DFT results

Within r²SCAN, TiFeTe (space group F4̄3m) is found to have a total spin moment of 0.00 μB per formula unit.
CrOF₂ (space group I4₁/amd) was studied in r²SCAN+U (remark: the magnetic order is undecided), where its total spin moment equals 2.0 μB per formula unit.
Within r²SCAN, Cu₃W (space group Pbcm) is found to have a total spin moment of 0.00 μB per formula unit.
Within PBEsol+SOC, Au₃V₂Nb₂ (space group P3m1) (remark: not the ground state) is found to have a total spin moment of 1.23 μB per formula unit.